formula & symmetry & functional & unit-cell volume [Å³] & number of formula units Z \\
\hline
MgMoO & Cm, monoclinic & DFT (r2SCAN) & 1789 & 52 \\